PET-MAD-S 1.6 (machine-learned potential) run on Ge₆Ta₂Zr (C222, No. 21) finished: volume of the unit cell = 299.7 Å³, number of atoms in the cell = 18, volume per atom = 16.65 Å³
rSCAN run on ScIn2AlN4 (Pm) finished: volume of the unit cell (8 atoms) = 110.8 Å³
r2SCAN meta-GGA run on Rh4AuZn5 (P4/mmm) finished: volume of the unit cell = 137.2 Å³, number of atoms in the cell = 10
rSCAN run on rocksalt SnTe (Fm3̄m, No. 225) finished: volume of the unit cell = 258.5 Å³, number of atoms in the cell = 8
r2SCAN+D3(BJ) run on C₈H₆F₃NO (P1̄, No. 2) (remark: doubtful: two programs disagree under rVV10) finished: volume of the unit cell (38 atoms) = 367.5 Å³
PET-OMat-S (machine-learned potential) run on MoPt2 (Immm) finished: volume of the unit cell = 92.17 Å³, number of formula units Z = 2
HSE06+D3 run on Au₂Sc (I4/mmm, No. 139) finished: volume of the unit cell (6 atoms) = 104.2 Å³
r2SCAN meta-GGA run on GePd₃ (I4/mcm, No. 140) finished: volume of the unit cell (Z = 4) = 238.6 Å³
optB86b-vdW run on orthorhombic InLiS₂ finished: volume of the unit cell (Z = 4) = 364.2 Å³, volume per atom = 22.76 Å³
r2SCAN meta-GGA run on Pb₇Rh₃ (Im3̄m, No. 229) finished: volume of the unit cell = 949.2 Å³, number of atoms in the cell = 40
r2SCAN+U run on YScNpO6 (P-31c) finished: volume of the unit cell = 247.5 Å³, number of formula units Z = 2
HSE06 hybrid DFT run on BN (F4̄3m, No. 216) finished: volume of the unit cell = 46.48 Å³, number of atoms in the cell = 8
PET-OMAD-S (machine-learned potential) run on AgBa₂FO₂ (R3̄m, No. 166) finished: volume of the unit cell (hexagonal axes) = 400.1 Å³, number of formula units Z = 3
r2SCAN meta-GGA run on Al₄Ga₂InN₁₀Sc₃ (C2, No. 5) finished: volume of the unit cell = 489.8 Å³, number of formula units Z = 2, volume per atom = 12.24 Å³
HSE06 hybrid DFT run on KS₂Yb (P6₃/mmc, No. 194) finished: volume of the unit cell (8 atoms) = 198.9 Å³
GAM run on AgCuLa₂ (P4/mmm, No. 123) finished: volume of the unit cell = 112.3 Å³, number of formula units Z = 1, volume per atom = 28.08 Å³
r2SCAN meta-GGA run on CrIr₂MoO₁₀ (P1, No. 1) finished: volume of the unit cell (14 atoms) = 148.8 Å³
r2SCAN+rVV10 run on wurtzite ZnSe (P63mc) finished: volume of the unit cell (Z = 2) = 90.04 Å³
r2SCAN meta-GGA run on Al₂BaPd₃ (P6/mmm, No. 191) finished: volume of the unit cell = 115.9 Å³, number of formula units Z = 1
DFT (PBEsol) run on HfSn3O6 (P4/mmm) finished: volume of the unit cell (Z = 1) = 136.1 Å³, volume per atom = 13.61 Å³
r2SCAN meta-GGA run on Al₂BeCa₂Si₃ (P3m1, No. 156) finished: volume of the unit cell = 162.9 Å³, number of formula units Z = 1, volume per atom = 20.36 Å³
r2SCAN meta-GGA run on AlCaO₂ (Imma, No. 74) finished: volume of the unit cell (Z = 4) = 206.7 Å³
r2SCAN meta-GGA run on F₄NaSc (P3, No. 143) finished: volume of the unit cell = 189.4 Å³, number of atoms in the cell = 18
B3LYP run on CuMg2GaS4 (I-42m) finished: volume of the unit cell = 344.6 Å³, number of atoms in the cell = 16
r2SCAN meta-GGA run on Ru2NbSi (P4/mmm) finished: volume of the unit cell = 55.92 Å³, number of formula units Z = 1
DFT-LDA run on BaCuO₄ (P1̄, No. 2) finished: volume of the unit cell = 160.9 Å³, number of atoms in the cell = 12
r2SCAN meta-GGA run on Lu₆SSeTe (Cm, No. 8) finished: volume of the unit cell (Z = 2) = 448.7 Å³
r2SCAN meta-GGA run on GePd₂Tb (Pnma, No. 62) finished: volume of the unit cell = 291.8 Å³, number of formula units Z = 4
DFT (PBEsol) run on NbO₈Ti₃ (P6₃mc, No. 186) finished: volume of the unit cell (Z = 2) = 277.3 Å³
DFT (PBEsol) run on HLiO₃Pr₂ (Immm, No. 71) finished: volume of the unit cell (Z = 2) = 155.4 Å³
MACE-MPA-0 (machine-learned potential) run on Hf3TiO8 (Immm) finished: volume of the unit cell (24 atoms) = 293.1 Å³
PBE+D3 run on Cu₂O₂Pb (C2/c, No. 15) finished: volume of the unit cell (20 atoms) = 296.8 Å³